First-principles data

r2SCAN gives tetragonal ordered Ni3Sn0.5Si0.5 (P4/mmm, #123) (remark: the magnetic order is undecided) a max. atomic moment of 0.13 Bohr magnetons, a spontaneous magnetization of 0.04 T, an abs((N_↑ − N_↓)/(N_↑ + N_↓)) at E_F of 56 % and an energetic preference for ferromagnetism over the lowest-lying alternative ordering of 3 meV per magnetic atom.
r²SCAN+U gives rhombohedral Hg1 Ni1 O2 (R-3m, #166) a max. atomic moment of 1.69 Bohr magnetons, a spontaneous magnetization of 0.00 T and an energetic preference for ferromagnetism over the lowest-lying alternative ordering of -14 meV per magnetic atom.
r²SCAN+U predicts that monoclinic Ba1 F6 Sr1 Ti1 (C2/m, #12) has a max. atomic moment of 1.35 Bohr magnetons, a spontaneous magnetization of 0.00 T and an energetic preference for ferromagnetism over the lowest-lying alternative ordering of -15 meV per magnetic atom.
r²SCAN+U gives monoclinic Al1 Li4 Mg2 Mn2 O12 Sc3 (C2, #5) a max. atomic moment of 4.22 Bohr magnetons, a spontaneous magnetization of 0.00 T and an energetic preference for ferromagnetism over the lowest-lying alternative ordering of -2 meV per magnetic atom.
r2SCAN gives hexagonal Co3 Fe1 Ni1 Y1 (P-6m2, #187) a max. atomic moment of 2.78 Bohr magnetons, a spontaneous magnetization of 1.07 T, an abs((N_↑ − N_↓)/(N_↑ + N_↓)) at E_F of 72 % and an energetic preference for ferromagnetism over the lowest-lying alternative ordering of 29 meV per magnetic atom.
r²SCAN+U predicts that KCu2O2 (Cmcm) (remark: the magnetic order is undecided) has a max. atomic moment of 0.60 Bohr magnetons, a spontaneous magnetization of 0.16 T and an energetic preference for ferromagnetism over the lowest-lying alternative ordering of -1 meV per magnetic atom.
r²SCAN+U gives monoclinic Fe5 Li5 Ni2 O12 (C2, #5) a max. atomic moment of 3.98 Bohr magnetons, a spontaneous magnetization of 0.00 T and an energetic preference for ferromagnetism over the lowest-lying alternative ordering of -80 meV per magnetic atom.
r2SCAN gives triclinic Mo1 O40 S8 Ti7 (P1, #1) a max. atomic moment of 0.77 Bohr magnetons, a spontaneous magnetization of 0.00 T and an energetic preference for ferromagnetism over the lowest-lying alternative ordering of -5 meV per magnetic atom.
r²SCAN+rVV10 gives tetragonal Co1 In4 Lu1 Sn1 (P4/mmm, #123) a max. atomic moment of 0.91 Bohr magnetons, a spontaneous magnetization of 0.00 T, an abs((N_↑ − N_↓)/(N_↑ + N_↓)) at E_F of 0.00 % and an energetic preference for ferromagnetism over the lowest-lying alternative ordering of -13 meV per magnetic atom.
r2SCAN gives rhombohedral Co2 N2 U1 (R-3m, #166) a max. atomic moment of 2.04 Bohr magnetons, a spontaneous magnetization of 0.78 T, an abs((N_↑ − N_↓)/(N_↑ + N_↓)) at E_F of 6 % and an energetic preference for ferromagnetism over the lowest-lying alternative ordering of 15 meV per magnetic atom.
r²SCAN+U+rVV10 predicts that triclinic Co1 O6 Sn2 (P-1, #2) has a max. atomic moment of 1.05 Bohr magnetons, a spontaneous magnetization of 0.00 T and an energetic preference for ferromagnetism over the lowest-lying alternative ordering of -14 meV per magnetic atom.
r2SCAN predicts that rhombohedral In4 O14 Os3 Tc1 (R-3m, #166) has a max. atomic moment of 1.70 Bohr magnetons, a spontaneous magnetization of 0.05 T and an energetic preference for ferromagnetism over the lowest-lying alternative ordering of -32 meV per magnetic atom.
r2SCAN gives trigonal C1 Zr9 (P-3m1, #164) a max. atomic moment of 0.10 Bohr magnetons, a spontaneous magnetization of 0.00 T, an abs((N_↑ − N_↓)/(N_↑ + N_↓)) at E_F of 0.00 % and an energetic preference for ferromagnetism over the lowest-lying alternative ordering of -27 meV per magnetic atom.
r²SCAN+U gives monoclinic Cu5 Na10 O20 Sn1 Ti4 (C2/m, #12) (remark: the magnetic order is undecided) a max. atomic moment of 0.69 Bohr magnetons, a spontaneous magnetization of 0.14 T and an energetic preference for ferromagnetism over the lowest-lying alternative ordering of 0.0 meV per magnetic atom.
r²SCAN+U predicts that rhombohedral Cr6 Ga1 Li7 O14 (R-3, #148) has a max. atomic moment of 2.42 Bohr magnetons, a spontaneous magnetization of 0.00 T and an energetic preference for ferromagnetism over the lowest-lying alternative ordering of -38 meV per magnetic atom.
r2SCAN gives Sr8Ni7H24 (I4/mmm) (remark: the magnetic order is undecided) a max. atomic moment of 0.30 Bohr magnetons, a spontaneous magnetization of 0.02 T and an abs((N_↑ − N_↓)/(N_↑ + N_↓)) at E_F of 11 %.